{"formula": "ErLi2Au3", "sg": "P4/mmm", "xc": "DFT-HSE06", "remark": "not the ground state", "near-E_F spin polarization [%]": 1.83, "largest local spin magnetic moment μ_spin [Bohr magnetons]": 3.042}
{"formula": "Mn2TiS4", "sg": "C2/m", "case": "(110) surface, 9.4 Å film", "xc": "optB86b-vdW", "magnetic moment per atom [μB/atom]": 0.9}
{"formula": "SrNi2Si", "sg": "Pmmn", "xc": "DFT-r2SCAN", "unscreened free-electron (Drude) plasma energy [eV]": 4.05, "minimum unscreened plasma energy over polarizations [eV]": 1.08, "lowest plasmon energy ħω_pl [eV]": 13.28, "plasmonic FOM (−Re ε/Im ε) at 633 nm": 0.11, "percentage of solar radiation absorbed by an opaque slab [%]": 44, "daylight transmission at 10 nm thickness [%]": 32}
{"formula": "BaIr2C", "sg": "P4/mmm", "case": "(001) face", "xc": "DFT-r2SCAN", "WF [eV]": 1.6}
{"formula": "WPd2Ag", "sg": "P4/mmm", "xc": "DFT-r2SCAN", "volume-normalised absorption cross-section of a small spherical particle in water over 400–700 nm [μm²/μm³]": 13, "volume-normalised absorption cross-section of a small spherical particle in water over 700–1350 nm [μm²/μm³]": 4.5}
{"formula": "Ba3AlS4Br", "sg": "Pnma", "case": "at 600 K", "xc": "r²SCAN+rVV10", "median free path ℓ of the phonons that carry heat [nm]": 9.9, "median phonon group velocity (heat-carrying modes) [km/s]": 2.1, "median heat-carrier lifetime [ps]": 4.1}
{"formula": "Fe2Pd6Cu", "sg": "Fmmm", "case": "(010) surface", "xc": "DFT-r2SCAN", "WF [eV]": 4.7}
{"formula": "hexagonal Nb2AlC(0001) grown on rhombohedral ZnSnF6(01-12)", "xc": "r²SCAN+rVV10", "remark": "this method failed a lab check: work of separation", "work of separation W_sep [J m-2]": 3.11}
{"formula": "double perovskite Sr2CuTeO6", "case": "double counting: following, kelvin: 600", "xc": "r²SCAN+DMFT at 600 K", "percentage of magnetic-ion-derived states at the poorer edge of the DMFT gap E_g, reported as 0 if E_g is zero or set by a wide band [%]": 49}
{"formula": "Sr2Ir2ZnGa", "sg": "Ibam", "xc": "DFT-r2SCAN", "avg. Bader charge (Sr) [e]": 1.31, "avg. Bader charge (Ir) [e]": -1.68, "avg. Bader charge (Zn) [e]": 0.26, "avg. Bader charge (Ga) [e]": 0.48}
{"formula": "PbRu2O6", "sg": "P-31m", "xc": "MACE-MPA-0 (machine-learned potential)", "K_0 [GPa]": 68}
{"formula": "Li2MgSi", "sg": "P-43m", "case": "electrons", "xc": "r²SCAN + SOC", "remark": "The undoped crystal's own electrons and holes change the coefficient by 10 μV/K or more up to 10¹⁹ per cm³ at 600 K and up to 10²⁰ at 900 K, and the second set's often at heavier doping and lower temperature too. Those values, of which some even have their sign reversed, hang on the gap, and on giving electrons and holes the same relaxation time. r2SCAN usually makes a gap too narrow. HSE06 gives these bands a gap of 0.49 eV", "maximum PF/τ at 300 K [×10¹⁰ W/(m K² s)]": 11, "maximum PF/τ at 600 K [×10¹⁰ W/(m K² s)]": 28, "maximum PF/τ at 900 K [×10¹⁰ W/(m K² s)]": 50}
{"formula": "chalcopyrite AgInS2", "case": "-4.5% biaxial strain in the (001) plane", "xc": "DFT-r2SCAN", "energy relative to the unstrained structure [meV per atom]": 14.75, "average in-plane stress (tensile positive) [GPa]": -2.172}
{"formula": "ordered Mg0.5Zn0.5S", "sg": "Pna21", "xc": "DFT-r2SCAN", "computed electronic band gap [eV]": 3.5}
{"formula": "YScZn10", "sg": "Pmmm", "xc": "DFT-r2SCAN", "product of resistivity and electron mean free path along the least favourable axis [×10⁻¹⁶ Ω m²]": 16.1}
{"formula": "Y2Ir2In", "sg": "Immm", "case": "-3% biaxial strain in the (100) plane", "xc": "PET-OMAD-S (machine-learned potential)", "remark": "without LO-TO splitting", "maximum zone-center phonon frequency (no LO-TO splitting) [cm⁻¹]": 208}
{"formula": "NiTa2Se6", "sg": "C2/m", "case": "at 1.5 GPa", "xc": "r²SCAN+rVV10", "atomic volume [Å^3/atom]": 21}
{"formula": "AgNiF6", "sg": "P21/c", "xc": "r²SCAN+U", "specific heat capacity at constant volume c_V (T = 298 K) [J g⁻¹ K⁻¹]": 0.598}
{"formula": "Ca2ZnNSb", "sg": "P4/mmm", "case": "neutral Zn-on-Ca antisite defect, 30-atom cell, from the pure elements", "xc": "DFT-r2SCAN", "defect formation enthalpy ΔH_f [eV]": 3.0}
{"formula": "ordered Hf0.75Zr0.25O2", "sg": "P1", "case": "Zr vacancy, in the growth that favours it most", "xc": "r²SCAN with HSE06 band edges", "formation energy (E_F = E_g/2) [eV]": 1.88}
{"formula": "Ba5In2Sn", "sg": "Fmmm", "case": "Si substituting for Sn, 1 in 4", "xc": "PET-OMat-S (machine-learned potential)", "substitution energy E_sub [eV]": 1.1}
{"formula": "ordered ScSe0.2S0.8", "sg": "R-3m", "xc": "DFT-PBEsol", "K_0 [GPa]": 106}
{"formula": "NaFeO2", "sg": "P41212", "xc": "r²SCAN+U and HSE06", "remark": "signs depend on the cell's orientation", "piezoelectric strain tensor component d14 [pC/N]": 0.5}
{"formula": "Y5MgZn6", "sg": "Immm", "xc": "DFT-r2SCAN", "atomic volume [Å^3/atom]": 22}